First-principles data

Formula	Symmetry	Case	Theory	Result
MoCu3	Pmmm	-	DFT-HSE06	lowest zone-centre optic mode frequency (negative when imaginary) 79.71 cm-1
Ru2Ni3Ag	P4/mmm	-	MACE-MPA-0 (machine-learned potential)	lowest zone-centre optic mode frequency (negative when imaginary) 80.61 cm-1
CoGeSi	F-43m	-	N12	lowest zone-centre optic mode frequency (negative when imaginary) 243.4 cm-1
A15 V3Ge	-	-1.5% uniaxial strain along [001]	HSE12s	lowest zone-centre optic mode frequency (negative when imaginary) 113.2 cm-1
Pt3Te5Se	R3	-	rVV10	lowest zone-centre optic mode frequency (negative when imaginary) 77.37 cm-1
ordered In0.25Ga0.75P	P3m1	-	DFT-r2SCAN	lowest zone-centre optic mode frequency (negative when imaginary) 54.13 cm-1; average κ_L at 300 K 46.77 W m-1 K-1; phonon thermal conductivity κ_ph in the plane normal to c at 300 K 51.74 W m-1 K-1; orientation-averaged phonon thermal conductivity at 300 K for isotopically pure material 48.77 W m-1 K-1
Ba2YS3	P-3m1	-	PET-OMat-S (machine-learned potential)	lowest zone-centre optic mode frequency (negative when imaginary) 68.02 cm-1
Sr2PdO4	Cmmm	-	DFT (LDA)	lowest zone-centre optic mode frequency (negative when imaginary) 94.95 cm-1
Al3PAs2	P63mc	-	PET-MAD-S 1.6 (machine-learned potential)	lowest zone-centre optic mode frequency (negative when imaginary) 47.44 cm-1; average κ_L at 300 K 58.03 W m-1 K-1; phonon thermal conductivity κ_ph in the plane normal to c at 300 K 66.31 W m-1 K-1; κ_ph ∥ c at 300 K 41.49 W m-1 K-1; orientation-averaged phonon thermal conductivity at 300 K for isotopically pure material 58.03 W m-1 K-1
Mn2CoZn	P4mm	at 10 GPa	PET-OMat-S (machine-learned potential)	lowest zone-centre optic mode frequency (negative when imaginary) 197.2 cm-1
BaLaHf2O6	P4/mmm	-	DFT-PBEsol	lowest zone-centre optic mode frequency (negative when imaginary) -59.73 cm-1
S (sulfur)	P3221	+3.6% shear strain between [1-100] and [11-20]	HSE06+D3	lowest zone-centre optic mode frequency (negative when imaginary) 17.40 cm-1
Pb3Sn2Se4Te	R3m	+6.75% shear strain between [0001] and [1-100]	DFT-PBEsol	lowest zone-centre optic mode frequency (negative when imaginary) 26.91 cm-1
Sn2PtSSe5	P3m1	-	r2SCAN+rVV10	lowest zone-centre optic mode frequency (negative when imaginary) 20.42 cm-1
ordered Ga0.6Al0.4P0.4Sb0.6	R3m	-	DFT-r2SCAN	lowest zone-centre optic mode frequency (negative when imaginary) 38.10 cm-1
GaInNAs	Pmn21	-	PET-MAD-S 1.6 (machine-learned potential)	lowest zone-centre optic mode frequency (negative when imaginary) 77.13 cm-1
Cu2Sc2SeSTe2	C2	on the lattice of Cu2Ga2SeSTe2	DFT-r2SCAN	lowest zone-centre optic mode frequency (negative when imaginary) 23.13 cm-1
VCoGe	P63/mmc	-0.8% biaxial strain in the (0001) plane	DFT-HSE06	lowest zone-centre optic mode frequency (negative when imaginary) 22.88 cm-1
GeSi11	P-4m2	-	DFT-r2SCAN	lowest zone-centre optic mode frequency (negative when imaginary) 86.10 cm-1; average κ_L at 300 K 77.32 W m-1 K-1; phonon thermal conductivity κ_ph in the plane normal to c at 300 K 91.98 W m-1 K-1; κ_ph ∥ c at 300 K 48.01 W m-1 K-1; orientation-averaged phonon thermal conductivity at 300 K for isotopically pure material 83.88 W m-1 K-1
Sc3Se2S2	C2/m	+3% biaxial strain in the (001) plane	DFT-PBEsol	lowest zone-centre optic mode frequency (negative when imaginary) 99.86 cm-1
ZnS2 (zinc disulfide)	Pa-3	-	DFT-PBEsol	lowest zone-centre optic mode frequency (negative when imaginary) 74.30 cm-1; average κ_L at 300 K 3.110 W m-1 K-1; orientation-averaged phonon thermal conductivity at 300 K for isotopically pure material 3.130 W m-1 K-1
CdLaAuGa	F-43m	-	PET-OMat-S (machine-learned potential)	lowest zone-centre optic mode frequency (negative when imaginary) 68.70 cm-1
HfTiNbN3	I4mm	at 3 GPa	SevenNet-0 (machine-learned potential)	lowest zone-centre optic mode frequency (negative when imaginary) 86.00 cm-1
ordered MgSi0.75Ge0.25N2	P1	+1.2% uniaxial strain along [010]	DFT-PBEsol	lowest zone-centre optic mode frequency (negative when imaginary) 185.8 cm-1; mean clamped-ion dielectric constant 4.574; mean long-wavelength refractive index 2.139
Cu2HgSnSeTe3	Cm	-	DFT-r2SCAN	lowest zone-centre optic mode frequency (negative when imaginary) 34.27 cm-1
KCuCl2	I-42d	-	DFT-HSE06	lowest zone-centre optic mode frequency (negative when imaginary) 43.75 cm-1
anatase hafnium oxide	I41/amd	at 3 GPa	optB88-vdW	lowest zone-centre optic mode frequency (negative when imaginary) 113.2 cm-1
Ca2GaIO6	R3	-	SevenNet-0 (machine-learned potential)	lowest zone-centre optic mode frequency (negative when imaginary) 96.64 cm-1
Mo2P3	P-6m2	+0.75% biaxial strain in the (0001) plane	PET-MAD-S 1.6 (machine-learned potential)	lowest zone-centre optic mode frequency (negative when imaginary) 145.9 cm-1
ordered MgSe0.125S0.125Te0.75	Pm	+1% uniaxial strain along [010]	DFT-HSE06	lowest zone-centre optic mode frequency (negative when imaginary) 44.18 cm-1
LuTi2InC	P4/mmm	on the lattice of ScTi2InC	SOGGA	lowest zone-centre optic mode frequency (negative when imaginary) 119.5 cm-1
ordered Ge0.6Si0.4	R-3m	+4.5% biaxial strain in the (0001) plane, other dimensions held	DFT-r2SCAN	lowest zone-centre optic mode frequency (negative when imaginary) 55.65 cm-1